First-principles data

We ran r²SCAN+rVV10 on C18H10N2O2S2 (space group Cc) and found that its energy separation between the two highest valence bands is 0.13 eV. We ran r²SCAN on SrTaO₂N (strontium tantalum oxynitride) (space group No. 9) and found that its energy separation between the two highest valence bands is 0.70 eV. We ran r²SCAN on HfCeSr₂O₆ (space group No. 14) and found that its energy separation between the two highest valence bands is 0.00 eV. When Co₂O₃ (cobalt(III) oxide) (space group No. 60) is calculated with r²SCAN+U, the energy separation between the two highest valence bands is 0.00 eV. When Ni₃Ba₂O₈ (space group No. 12) is calculated with r²SCAN+U, the energy separation between the two highest valence bands is 0.17 eV. When SnScAuS₃ (space group No. 62) is calculated with r²SCAN, the energy separation between the two highest valence bands is 0.02 eV. When CePbLi₂Cl₈ (space group No. 2) is calculated with r²SCAN+rVV10, the energy separation between the two highest valence bands is 0.34 eV. We ran r²SCAN+rVV10 on CdCaCs₂Br₆ (space group No. 164) and found that its energy separation between the two highest valence bands is 0.00 eV. When In₂Zn₄O₇ (space group No. 194) is calculated with r²SCAN, the energy separation between the two highest valence bands is 0.00 eV. We ran r²SCAN on AlCuSeS (space group No. 9) and found that its energy separation between the two highest valence bands is 0.13 eV. We ran r²SCAN+rVV10 on CaDyCuTe3 (space group P21/m) and found that its energy separation between the two highest valence bands is 0.16 eV. We ran r²SCAN on VKTeO₅ (space group No. 14) and found that its energy separation between the two highest valence bands is 0.00 eV. We ran r²SCAN+rVV10 on BaCaZnTe3 (space group Cmcm) and found that its energy separation between the two highest valence bands is 0.00 eV. We ran r²SCAN+rVV10 on CdAg₂Cs₂Cl₆ (space group No. 166) and found that its energy separation between the two highest valence bands is 0.00 eV. When Ba₇SnB₆O₁₈ (space group No. 148) is calculated with r²SCAN, the energy separation between the two highest valence bands is 0.00 eV. When CaSn2P2 (space group P63/mmc) is calculated with r²SCAN+rVV10, the energy separation between the two highest valence bands is 0.86 eV. We ran r²SCAN+rVV10 on CH₆BeBr₃P (space group No. 7) and found that its energy separation between the two highest valence bands is 0.00 eV. We ran r²SCAN on cubic calcium hexafluorozirconate and found that its energy separation between the two highest valence bands is 0.00 eV. When InScLi₂Cl₆ (space group No. 148) is calculated with r²SCAN+rVV10, the energy separation between the two highest valence bands is 1.29 eV. When AlAgSiS₄ (space group No. 82) is calculated with r²SCAN, the energy separation between the two highest valence bands is 0.38 eV. When C₃₂H₁₆Cl₂GeN₈ (space group No. 2) is calculated with r²SCAN+rVV10, the energy separation between the two highest valence bands is 1.11 eV. When high-pressure δ-vanadium pentoxide is calculated with r²SCAN, the energy separation between the two highest valence bands is 0.18 eV. When InCu₂LaO₄ (space group No. 164) is calculated with r²SCAN, the energy separation between the two highest valence bands is 0.00 eV. We ran r²SCAN on RbKOHCl (space group No. 11) and found that its energy separation between the two highest valence bands is 0.00 eV.